First-principles data

We ran dielectric-dependent PBE0 on the a-Y0.6B0.4O0.91N0.39/GaN interface (remark: a learned potential made the glass) and found that its theoretical insulator gap is 4.865 eV.
We ran dielectric-dependent PBE0 on the a-Al2O3/InGaAs2 interface (remark: a learned potential made the glass; this method failed its lab check) and found that its theoretical insulator gap is 7.250 eV.
We ran dielectric-dependent PBE0 on the a-Si0.7Ta0.3O2.15/InP interface (remark: a learned potential made the glass; this method failed its lab check) and found that its theoretical insulator gap is 8.035 eV.
When the a-DyTaO4/4H-SiC interface is calculated with dielectric-dependent PBE0 (remark: a learned potential made the glass; 4f levels left out), the theoretical insulator gap is 5.84 eV.
When the a-Ti0.8Hf0.2O1.45N0.36/GaN interface is calculated with dielectric-dependent PBE0 (remark: a learned potential made the glass), the theoretical insulator gap is 3.816 eV.
We ran dielectric-dependent PBE0 on the a-MgSiO3/GaAs interface (remark: a learned potential made the glass; this method failed its lab check) and found that its theoretical insulator gap is 7.860 eV.
When the a-Ti0.9Ta0.1O1.76N0.2/GaN interface is calculated with dielectric-dependent PBE0 (remark: a learned potential made the glass), the theoretical insulator gap is 4.019 eV.
When amorphous Si0.6Zn0.4O1.6 on GaN is calculated with dielectric-dependent PBE0 (remark: a learned potential made the glass), the theoretical insulator gap is 7.018 eV.
When the a-La2Si2O7/GaN interface is calculated with dielectric-dependent PBE0 (remark: a learned potential made the glass), the theoretical insulator gap is 6.75 eV.
We ran dielectric-dependent PBE0 on the a-Al0.5La0.5O0.91N0.39/GaN interface (remark: a learned potential made the glass) and found that its theoretical insulator gap is 4.230 eV.
We ran dielectric-dependent PBE0 on the a-Ta0.6Al0.4O1.8N0.2/GaN interface (remark: a learned potential made the glass) and found that its theoretical insulator gap is 5.457 eV.
We ran dielectric-dependent PBE0 on the a-Ca0.9B0.1O1.05/GaN interface (remark: a learned potential made the glass) and found that its theoretical insulator gap is 5.196 eV.